First-principles data

Calculations on amorphous Al42Si36Hf22 oxynitride with 21% N with r2SCAN+rVV10 (remark: a learned potential made the glass) yield a Cahill-Pohl minimum thermal conductivity at 300 K of 1.2 W/(m K), a Cahill-Pohl minimum thermal conductivity at high temperature of 1.4 W/(m K), a longitudinal speed of sound of 6.15 km/s and a transverse speed of sound of 3.44 km/s.
With r2SCAN+rVV10, we obtain for SiC0.641N0.923 glass (density 3.017 g/cm³) (remark: a learned potential made the glass) a Cahill-Pohl minimum thermal conductivity at 300 K of 1.6 W/(m K), a Cahill-Pohl minimum thermal conductivity at high temperature of 2.7 W/(m K), a longitudinal speed of sound of 10.7 km/s and a transverse speed of sound of 6.19 km/s.
Calculations on Hf–Zr–Si–O glass (18.3 at.% Hf, 9.7 at.% Zr, 5.3 at.% Si and 66.7 at.% O) with r2SCAN+rVV10 (remark: a learned potential made the glass) yield a Cahill-Pohl minimum thermal conductivity at 300 K of 0.97 W/(m K), a Cahill-Pohl minimum thermal conductivity at high temperature of 1.1 W/(m K), a longitudinal speed of sound of 5.06 km/s and a transverse speed of sound of 2.70 km/s.
With r2SCAN+rVV10, we obtain for Hf–Si–O–N glass (30.3 at.% Hf, 5.4 at.% Si, 50.2 at.% O and 14.1 at.% N) (remark: a learned potential made the glass) a Cahill-Pohl minimum thermal conductivity at 300 K of 0.92 W/(m K), a Cahill-Pohl minimum thermal conductivity at high temperature of 1.0 W/(m K), a longitudinal speed of sound of 4.91 km/s and a transverse speed of sound of 2.52 km/s.
Calculations on SbTeS glass (atomic ratio Sb:Te:S = 13:49:38) with r2SCAN+rVV10 (remark: a learned potential made the glass; its conductivities tend to be high) yield a Cahill-Pohl minimum thermal conductivity at 300 K of 0.27 W/(m K), a Cahill-Pohl minimum thermal conductivity at high temperature of 0.27 W/(m K), a longitudinal speed of sound of 2.34 km/s and a transverse speed of sound of 1.26 km/s.
With r2SCAN+rVV10, we obtain for Si–Ba–La–O–N glass (26.7 at.% Si, 7.6 at.% Ba, 3.8 at.% La, 51.9 at.% O and 9.9 at.% N) (remark: a learned potential made the glass) a Cahill-Pohl minimum thermal conductivity at 300 K of 0.91 W/(m K), a Cahill-Pohl minimum thermal conductivity at high temperature of 1.0 W/(m K), a longitudinal speed of sound of 5.22 km/s and a transverse speed of sound of 2.84 km/s.
Calculations on amorphous Ge17S83 with r2SCAN+rVV10 (remark: a learned potential made the glass; its conductivities tend to be high) yield a Cahill-Pohl minimum thermal conductivity at 300 K of 0.31 W/(m K), a Cahill-Pohl minimum thermal conductivity at high temperature of 0.31 W/(m K), a longitudinal speed of sound of 2.44 km/s and a transverse speed of sound of 1.35 km/s.
With r2SCAN+rVV10, we obtain for La–Zr–O glass (26.8 at.% La, 11 at.% Zr and 62.2 at.% O) (remark: a learned potential made the glass) a Cahill-Pohl minimum thermal conductivity at 300 K of 0.78 W/(m K), a Cahill-Pohl minimum thermal conductivity at high temperature of 0.85 W/(m K), a longitudinal speed of sound of 4.78 km/s and a transverse speed of sound of 2.40 km/s.
With r2SCAN+rVV10, we obtain for Ti–Al–O glass (21.4 at.% Ti, 14.3 at.% Al and 64.3 at.% O) (remark: a learned potential made the glass) a Cahill-Pohl minimum thermal conductivity at 300 K of 1.3 W/(m K), a Cahill-Pohl minimum thermal conductivity at high temperature of 1.6 W/(m K), a longitudinal speed of sound of 7.05 km/s and a transverse speed of sound of 3.74 km/s.
Calculations on Zn–Ga–In–O glass (30.9 at.% Zn, 11.5 at.% Ga, 3.7 at.% In and 53.8 at.% O) with r2SCAN+rVV10 (remark: a learned potential made the glass) yield a Cahill-Pohl minimum thermal conductivity at 300 K of 0.93 W/(m K), a Cahill-Pohl minimum thermal conductivity at high temperature of 1.0 W/(m K), a longitudinal speed of sound of 5.01 km/s and a transverse speed of sound of 2.47 km/s.
With r2SCAN+rVV10, we obtain for Hf–Ta–Al–O glass (18.4 at.% Hf, 8.9 at.% Ta, 5.6 at.% Al and 67.2 at.% O) (remark: a learned potential made the glass) a Cahill-Pohl minimum thermal conductivity at 300 K of 0.93 W/(m K), a Cahill-Pohl minimum thermal conductivity at high temperature of 1.0 W/(m K), a longitudinal speed of sound of 4.80 km/s and a transverse speed of sound of 2.53 km/s.
With r2SCAN+rVV10, we obtain for amorphous Hf82Sc18 oxide (remark: a learned potential made the glass) a Cahill-Pohl minimum thermal conductivity at 300 K of 0.90 W/(m K), a Cahill-Pohl minimum thermal conductivity at high temperature of 0.99 W/(m K), a longitudinal speed of sound of 4.72 km/s and a transverse speed of sound of 2.44 km/s.
With r2SCAN+rVV10, we obtain for amorphous Zr88Y12 oxynitride with 23% N (remark: a learned potential made the glass) a Cahill-Pohl minimum thermal conductivity at 300 K of 1.0 W/(m K), a Cahill-Pohl minimum thermal conductivity at high temperature of 1.2 W/(m K), a longitudinal speed of sound of 6.00 km/s and a transverse speed of sound of 3.09 km/s.
With r2SCAN+rVV10, we obtain for amorphous Sb57Ga5Se38 (remark: a learned potential made the glass; its conductivities tend to be high) a Cahill-Pohl minimum thermal conductivity at 300 K of 0.28 W/(m K), a Cahill-Pohl minimum thermal conductivity at high temperature of 0.29 W/(m K), a longitudinal speed of sound of 2.41 km/s and a transverse speed of sound of 1.33 km/s.
With r2SCAN+rVV10, we obtain for amorphous Al72Hf12Zr9Y7 oxide (remark: a learned potential made the glass) a Cahill-Pohl minimum thermal conductivity at 300 K of 1.2 W/(m K), a Cahill-Pohl minimum thermal conductivity at high temperature of 1.5 W/(m K), a longitudinal speed of sound of 6.56 km/s and a transverse speed of sound of 3.53 km/s.
With r2SCAN+rVV10, we obtain for Si–Ge–O glass (31.3 at.% Si, 2 at.% Ge and 66.7 at.% O) (remark: a learned potential made the glass; the cells have voids) a Cahill-Pohl minimum thermal conductivity at 300 K of 1.0 W/(m K), a Cahill-Pohl minimum thermal conductivity at high temperature of 1.2 W/(m K), a longitudinal speed of sound of 5.79 km/s and a transverse speed of sound of 3.47 km/s.